DFT results

Compound & Space group & expt. & Method & Result \\
\hline
Ba3Pt3Zn8 & Immm, No. 71 & - & DFT (r2SCAN) & theoretical band gap 0.00 eV \\
Gd2Rh2Cd & Immm, No. 71 & - & DFT (r2SCAN) & permittivity at 633 nm (ε1) 2.0; permittivity at 633 nm (ε2) 16 \\
Ba3As2S8 & P-3m1 & - & r²SCAN+rVV10 & nearest neighbours (As–S) 2.13 Å; nearest neighbours (Ba–S) 3.03 Å \\
CaVF4 & I41md, No. 109 & - & r²SCAN+U & energy above hull 55 meV/atom; density 3.28 g/cm³ \\
CdZnGe2As4 & I-4 & - & DFT (r2SCAN) & elastic constant (C11) 99.7 GPa; elastic constant (C12) 47.5 GPa; elastic constant (C13) 49.4 GPa; elastic constant (C33) 94.8 GPa; elastic constant (C44) 48.5 GPa; elastic constant (C66) 46.6 GPa \\
HfNbGe & Pnma, No. 62 & - & DFT (r2SCAN) & resistivity times mean free path along worst axis 27.5 ×10⁻¹⁶ Ω m² \\
La2Os2Cl & P63/mmc & - & r²SCAN+rVV10 & plasma frequency 2.88 eV; rms Fermi velocity 3.64 ×10⁵ m/s; resistivity times mean free path 22.9 ×10⁻¹⁶ Ω m²; lowest plasma frequency 0.90 eV; highest plasma frequency 3.47 eV; resistivity times mean free path along best axis 16.1 ×10⁻¹⁶ Ω m² \\
alpha-alumina & R-3c, No. 167 & band gap = 8.8 eV (α (sapphire)) & DFT (PBE) & theoretical band gap 5.87 eV \\